DFT results

Q: What does r2SCAN meta-GGA give for orthorhombic Ge$_{2}$N$_{3}$H (Cmc2$_{1}$)?
A: The net magnetic moment is 0.00 μB per formula unit.

Q: What does r2SCAN+rVV10 give for triclinic NbNOF$_{6}$ (P$\bar{1}$)?
A: The total magnetic moment is 0.00 μB per formula unit.

Task: estimate the DFT-LDA result for trigonal Pt$_{2}$Re$_{2}$Se$_{5}$Te$_{3}$ (P3m1).
Answer: total magnetic moment 0.01 μB per formula unit

Task: estimate the DFT (PBEsol) result for rhombohedral Cu$_{6}$MnO$_{8}$ (R$\bar{3}$m) (remark: another spin order may be lower).
Answer: magnetic moment per formula unit 2.82 μB

Task: estimate the HSE06 hybrid DFT result for monoclinic Bi$_{2}$O$_{5}$ (C2/c).
Answer: net moment per formula unit 0.00 μB

Q: What does DFT (PBE) give for tetragonal HfW$_{8}$Ga (P4mm)?
A: The net moment is 0.00 μB per formula unit.

Task: estimate the r2SCAN meta-GGA result for orthorhombic VCoGe (Pnma).
Answer: net magnetic moment 0.00 μB per formula unit

Task: estimate the r2SCAN+rVV10 result for Na4Ac3PuS8 (R-3m).
Answer: net moment 5.00 μB/formula unit

Task: estimate the r2SCAN meta-GGA result for Hf2NbRe3 (Ama2).
Answer: net magnetic moment 0.00 μB/formula unit

Task: estimate the r2SCAN meta-GGA result for trirutile-type Bi$_{2}$MgO$_{6}$.
Answer: magnetic moment per formula unit 0.00 μB

Q: What does DFT (PBE) give for rhombohedral Fe$_{2}$O$_{3}$ (R$\bar{3}$c) (remark: other calculations of this phase find no net moment)?
A: The net magnetic moment per formula unit is 2.00 μB.

Task: estimate the rev-vdW-DF2 result for V2TeSe6 (P-31m) (remark: another spin order may be lower).
Answer: magnetic moment per formula unit 2.11 μB

Task: estimate the r2SCAN+rVV10 result for CsGa3Zr3Te3 (Immm).
Answer: total spin moment per formula unit 0.00 μB

Task: estimate the HSE12s result for V2Se5 (C2/c) (remark: another spin order may be lower).
Answer: total magnetic moment 4.00 μB per formula unit

Q: What does HSE03 give for monoclinic MnPS$_{3}$ (C2/m)?
A: The magnetic moment is 0.00 μB per formula unit.

Task: estimate the r2SCAN meta-GGA result for TaAgAl (P2/m).
Answer: net magnetic moment per formula unit 0.00 μB

Q: What does r2SCAN meta-GGA give for orthorhombic Cu$_{8}$As (Cmcm)?
A: The net moment per formula unit is 0.00 μB.

Task: estimate the r2SCAN meta-GGA result for triclinic Pt$_{9}$Al (P$\bar{1}$).
Answer: magnetic moment 0.00 μB per formula unit

Task: estimate the r2SCAN+D3(BJ)-ATM result for V2Sn2S7Se (P3m1) (remark: another spin order may be lower).
Answer: total magnetic moment 2.15 μB per formula unit

Task: estimate the r2SCAN meta-GGA result for orthorhombic Zr$_{3}$Co$_{3}$Ga (Cmcm).
Answer: net moment 0.00 μB/formula unit

Q: What does r2SCAN meta-GGA give for tetragonal BaRu$_{6}$O$_{12}$ (P4/n)?
A: The magnetic moment is 0.00 μB per formula unit.

Q: What does HSE06 hybrid DFT give for rhombohedral LaInO$_{3}$ (R$\bar{3}$)?
A: The magnetic moment per formula unit is 0.00 μB.

Task: estimate the SCAN result for tetragonal Mn$_{2}$PtPdNi$_{2}$ (P4/mmm) (remark: another spin order may be lower).
Answer: total magnetic moment per formula unit 10.13 μB

Task: estimate the vdW-DF-cx result for cubic Rb$_{2}$RuHgF$_{6}$ (Fm$\bar{3}$m) (remark: another spin order may be lower).
Answer: net moment 1.99 μB per formula unit